r2SCAN predicts that V2SnC (space group R-3m, #166) has a (ρλ)_max (worst transport axis) of 43.4 ×10⁻¹⁶ Ω m². PBEsol predicts that Mn2Fe3Co2Pt (space group C2/m, #12) (uniaxial [001] strain of +3.6%, laterally clamped) has a mean NN distance of 2.523 Å, a minimum distance from Mn to its nearest neighbors of 2.523 Å and a distance from Mn to its farthest first-shell neighbor of 2.528 Å.